Calculated properties

Crystal, Space group, System, Theory, Remark, Result
wurtzite BeO, -, Vac_{O}-Li_{Be} pair, HSE06, some electrons of Li_Be–v_O(-4) may be the host's own; Li_Be–v_O(-4) has rearranged away from the named sites; Li_Be–v_O(-4) may not be converged; some electrons of v_O(-4) may be the host's own; v_O(-4) has rearranged away from the named sites; v_O(-4) may not be converged; the host may rearrange around v_O(-4), binding energy Eb for Fermi level at the conduction band minimum (> 0 is attractive) -2.17 eV
Sc3ZrCu4, P4/mmm, -, r2SCAN, -, R at λ = 450 nm 31 %; R at λ = 550 nm 43 %; R at λ = 633 nm 48 %; R at λ = 650 nm 49 %
Na2SrV2O7, R32, -, r2SCAN, -, shortest V–O bond length 1.69 Å; shortest Na–O bond length 2.24 Å; shortest Sr–O bond length 2.52 Å
AgGa2AsSe2, I-4m2, "Mg_{Ga} defect, under the most favorable growth conditions for the defect", r²SCAN+rVV10 with HSE06 band edges, further charges may be stable, ΔEf(q = -1) with the Fermi energy at the VBM 1.41 eV